First-principles data

formula & space group & theory & theoretical total in-gap energy width of surface states [eV] & theoretical band gap narrowing due to occupied surface states [eV] & theoretical band gap narrowing due to unoccupied surface states [eV] \\
\hline
Al2Te3 & Cmc21 & a search for surface states (r2SCAN) & 0.63 & 0.63 & 0.00 \\